At the r²SCAN level, a neutral vacancy on the Sn sublattice (VSn) in tetragonal CoSn2 (I4/mcm, no. 140) (Sn-rich conditions) shows a formation energy of 1.04 eV.